DFT results

Within DFT-LDA, PbNi3S4 [Pmmm] is found to have a volume of the unit cell (Z = 1) of 142.0 Å³.